DFT results

Task: estimate the r2SCAN+rVV10 result for ordered ZnTe0.5Se0.5 [R3m].
Answer: shortest Zn–Se distance 2.44 Å and shortest Zn–Te distance 2.59 Å

Q: What does r²SCAN give for a Bi dopant on a S site (Bi_S) in Sr2Fe3O3S2 [Pbam] (substitution level 1/8)?
A: The unit-cell edge length a is 7.518 Å, the lattice parameter b is 10.31 Å, the c-axis length is 3.959 Å, the ⟨dNN⟩ (dopant site, 4-fold coordination) is 2.784 Å and the relative change in volume per atom is 2.920 %.

Q: What does r²SCAN give for ordered Hg0.25Cd0.75Te [P-4m2]?
A: The fixed-lattice el-ph contribution to dE_g/dT at 300 K is -0.08 meV/K, the zero-point vibrational correction to the bandgap without lattice expansion is -26 meV and the phonon-induced band gap shift at 300 K (fixed lattice, including zero-point motion) is -41 meV.

Q: What does r2SCAN+rVV10 give for Pd (111)/Rb2Se (111)?
A: The minimum atom–atom distance between film and substrate is 2.63 Å and the interface dipole potential is 4.50 eV.

Q: What does r²SCAN give for Cs6Ti2O7 [P21/c]?
A: The shear elastic modulus is 14 GPa and the Young's modulus E is 37 GPa.

Q: What does derived from HSE06, and from the study of self-trapping (r2SCAN, with the carrier's self-interaction removed), with any spin-orbit correction give for magnesium zirconium oxide (MgZrO3) [R3c]?
A: The calculated self-trapped electron level above the VBM (any SOC correction included in the gap) is 5.12 eV.

Q: What does r²SCAN give for intermetallic RhPdZn2 [P4/mmm]?
A: The DOS at the Fermi level is 0.22 per eV per atom.

Q: What does PBEsol+DMFT give for ZrMoN [Pmn21]?
A: The largest local d moment surviving at long times in the paramagnet is 0.141 Bohr magnetons, the max. instantaneous d moment is 1.769 Bohr magnetons and the mass enhancement factor is 1.110.

Q: What does r2SCAN with HSE06 band edges give for a N dopant on an O site (N_O) in silver cadmium oxide (Ag2CdO4) [I4_1/a]?
A: The acceptor ionization energy (0/1-) is 2.04 eV and the (0/1-) defect level below the bottom of the conduction band is 0.11 eV.

Task: estimate the r²SCAN result for Nb6C5 on 6H-SiC (0001).
Answer: interfacial energy 1.63 J/m²

Task: estimate the r2SCAN+rVV10 result for AsSb2Te4 [R-3m].
Answer: ΔEf -0.01 eV/atom

Q: What does r2SCAN+rVV10 give for mercury rhenium oxide (Hg2ReO5) [P-1]?
A: The shortest Re–O distance is 1.72 Å and the shortest Hg–O distance is 2.03 Å.

Task: estimate the GGA-PBEsol result for BiSbO4 [I41/a] (remark: doubtful: the cell is unstable against strain in DFT).
Answer: elastic stiffness c11 192.2 GPa, elastic stiffness c12 151.3 GPa, elastic stiffness c13 79.24 GPa, elastic stiffness c33 166.1 GPa and elastic stiffness c44 22.76 GPa

Task: estimate the r2SCAN+rVV10 result for intermetallic Nb3InBi5 [P6/mmm].
Answer: CIE L* 76, colour parameter a* -1, b* -3 and C* 3

Task: estimate the GGA-PBEsol result for TiTaCSi [Pmm2].
Answer: lowest optical phonon frequency at Γ (imaginary shown as negative) 78.48 cm^-1

Q: What does r²SCAN give for the (111) surface of B2 ZrRu [Pm-3m] (ending in half a plane of Ru over Zr)?
A: The mean of the two principal surface stresses (tension positive) is 2.6 N/m.

Task: estimate the mBEEF result for a neutral vacancy on the Si sublattice (V_Si) (site 2 of 3) in a sheet of SiAs (As-rich limit, 36-atom supercell) (remark: doubtful: it includes the strain energy of another functional's geometry).
Answer: E_form 2.17 eV

Q: What does HISS give for intermetallic Ta5WMn4 [P4/mmm] (under 3 GPa)?
A: The average DOS within approximately ±0.2 eV of the Fermi level is 0.286 states/eV per atom.

Q: What does HSE give for the (10-11) facet of hexagonal FeInO3 (top layer half a layer of In, then 2 O, from the bulk band edges)?
A: The surface EA is 3.04 eV.

Q: What does r2SCAN+rVV10 give for a neutral Al vacancy in Al2SbAs [R3m] (Al-rich)?
A: The E_form is 2.74 eV.

Task: estimate the HSE06 + spin-orbit coupling result for CB electrons in sodium strontium arsenide (NaSrAs) [P-62m].
Answer: Seebeck coefficient (1e+18 cm⁻³ doping, 300 K) -247 μV/K, Seebeck coefficient (1e+19 cm⁻³ doping, 300 K) -90 μV/K and Seebeck coefficient (1e+20 cm⁻³ doping, 300 K) -29 μV/K

Task: estimate the r2SCAN+U+rVV10 result for radium manganese chloride (Ra2MnCl6) [P2_1/c].
Answer: number of electrons in occupied 3d states per Mn atom 5.2, barycentre of the filled part of the Mn 3d band referenced to the valence band edge Ev -2.69 eV, number of electrons in occupied 3p states per Cl atom 5.7 and barycentre of the filled part of the Cl 3p band referenced to the valence band edge Ev -2.11 eV

Q: What does r²SCAN give for Ti2NbV [Fm-3m]?
A: The ρ is 5.88 g/cm^3, the energy above the lowest-energy combination of other phases is 85 meV atom⁻¹, the cohesive energy per atom is 5.06 eV/atom and the total DOS at the Fermi energy is 1.41 per eV per atom.

Task: estimate the GGA-PBEsol result for hafnium niobium tungsten carbide (HfNbW2C4) [Cmmm].
Answer: ΔEf -0.34 eV/atom

Task: estimate the HSE06 + spin-orbit coupling result for Zn2GeTe4 [I-42m].
Answer: intrinsic S at 600 K 4 μV/K and intrinsic S at 900 K 18 μV/K

Q: What does r2SCAN+rVV10 give for BiInTeS2 [P2_1/m]?
A: The average volume of bismuth atoms by Bader partitioning is 25.1 Å³, the average volume of indium atoms by Bader partitioning is 18.6 Å³, the average volume of tellurium atoms by Bader partitioning is 45.4 Å³ and the average volume of sulfur atoms by Bader partitioning is 26.3 Å³.

Task: estimate the r2SCAN+U result for ZnFeF5 [P-1].
Answer: ratio of bulk modulus to shear modulus 2.19, vl 4.89 km s⁻¹, speed of sound (transverse waves) 2.60 km s⁻¹, Debye velocity 2.91 km s⁻¹, Debye temperature 373 K and minimal lattice thermal conductivity (k_min) 1.0 W/mK

Q: What does HSE give for a F dopant on an O site (F_O) (4-fold site) in Ba3Fe2O5Br2 [I2_13] (substitution level 1/10) (remark: not the ground state)?
A: The calculated max. energy gap near EF is 1.556 eV, the calculated gap between the highest occupied and lowest unoccupied levels is 1.297 eV, the total magnetic moment per cell is 19 Bohr magnetons and the maximum local spin moment is 4.091 Bohr magnetons.

Task: estimate the TM result for intermetallic SrRh2Sn2 [I4/mmm].
Answer: average volume per atom 22.1 A^3/atom

Task: estimate the HSE result for francium vanadium bromide (Fr2VBr6) [I4/mmm].
Answer: calculated bandgap energy 1.68 eV

Task: estimate the r2SCAN+rVV10 result for rubidium yttrium protactinium selenide (Rb2YPaSe4) [P2/m].
Answer: zz component of the Y electric-field-gradient tensor in its principal axis system 0.87 ×10²¹ V/m² and quadrupole asymmetry parameter for yttrium 0.02

Task: estimate the GGA-PBEsol result for magnesium mercury cadmium selenide (Mg2HgCdSe4) [P3m1].
Answer: me* 0.08 m_0